K6BrCl5 in C2/m by r2SCAN+rVV10 => unit-cell volume (Z = 2) 745.2 Å³
antiperovskite La₃SnN by r2SCAN => conventional cell volume (Z = 1) 133.5 Å³